Simulation summary

[r2SCAN] Ta4Nb5W2 in P-1, face: (1 1 -2): (11−2) surface energy (lowest-energy termination) = 2.35 J m-2, work function of the most stable (11−2) termination = 4.70 eV